DFT results

monoclinic Cu1 Li1 S4 Si1 Sr1 [#7], (010) face by r²SCAN => surface ionization potential 4.48 eV
hexagonal ordered RbZnAs₀.₅P₀.₅ [#187] by r²SCAN+rVV10 => Rb 4p orbital occupancy per atom 6.0, mean energy of the filled rubidium 4p states measured from the valence band edge -12.09 eV, Zn 3d orbital occupancy per atom 10, mean energy of the filled zinc 3d states measured from the valence band edge -7.21 eV, As 4s orbital occupancy per atom 1.8, mean energy of the filled arsenic 4s states measured from the valence band edge -10.49 eV
rhombohedral nickel gold fluoride (NiAuF₆) [#148] by r²SCAN+U => effective density of states at the valence band edge at room temperature 2.1e+20 cm⁻³, VB1–VB2 splitting in the spin channel of the VBM 0.74 eV, ΔE to VB top of opposite spin 0.74 eV
cubic scandium gallium carbide (Sc₃GaC) [#221] by HSE06 + spin-orbit coupling => intrinsic thermopower at room temperature -32 μV K⁻¹, intrinsic thermopower at 600 K -26 μV K⁻¹, intrinsic thermopower at 900 K -11 μV K⁻¹
Co2CrGa [Fm-3m] by r²SCAN => reflectivity at 450 nm 62 %, reflectivity at 550 nm 57 %, reflectivity at 633 nm 53 %, reflectivity at 650 nm 52 %
Ca2MgZn6 [P-3m1] by r²SCAN => mean Bader basin volume V_Bader of Ca 14.8 Å^3, mean Bader basin volume V_Bader of Mg 9.1 Å^3, mean Bader basin volume V_Bader of Zn 22.9 Å^3
HfZrAg8 [C2/m], +3.6% uniaxial strain along [100], other dimensions held by r²SCAN+SOC => density of states within about 0.2 eV of the Fermi energy 0.436 states/eV per atom
orthorhombic Ba4 Ga1 O8 Sb1 [#65], neutral V_Ba defect, 4j site at (0, 0.14, 0.5), Ba-rich conditions by r²SCAN => defect formation energy without geometry optimisation 9.67 eV, total magnetic moment change ΔM 2 μB
monoclinic intermetallic Cr₄Rh₂Ir₃ [#12] by r²SCAN => net spin moment 0.00 μ_B/atom
tetragonal indium tin sulfide (In₂SnS) [#122], (001)-plane biaxial strain: +0.75% by r²SCAN => lowest zone-center optical phonon frequency (negative if imaginary) 43.00 1/cm
SrCoSbO5 [C2/c] by r²SCAN+U => average electron effective mass 15.00 m_0
monoclinic lanthanum manganese osmium oxide (La₃Mn₂Os₃O₁₄) [#5] by r²SCAN+U => mass density 7.73 g/cc, E_hull (compound itself excluded from the hull) 13 meV atom⁻¹
ZnIn₂Te₄ (001) (I-4) covered by Pd (100) (Fm-3m), coincidence cell 2 by r²SCAN+rVV10 => shortest distance across the interface 2.57 Å, interface dipole Δ 0.290 eV
wurtzite AlN [P63mc], Li on Al's site next to Si on Al's site by HSE06 => (0/+1) defect level above the top of the valence band 0.66 eV, (0/+1) defect level below the bottom of the conduction band 4.94 eV, (-1/0) defect level above the top of the valence band 1.35 eV, (-1/0) defect level below the bottom of the conduction band 4.25 eV
trigonal calcium zirconium aluminum carbide (CaZr₄Al₂C₃) [#164] by r²SCAN => net spin moment 0.00 μ_B/atom
rhombohedral intermetallic Pt₄CuZnAl₂ [#166] by r²SCAN => Pt 5d orbital occupancy per atom 9.2, occupied Pt 5d band center relative to the Fermi level -3.95 eV, Cu 3d orbital occupancy per atom 9.8, occupied Cu 3d band center relative to the Fermi level -2.73 eV, Zn 3d orbital occupancy per atom 10, occupied Zn 3d band center relative to the Fermi level -7.86 eV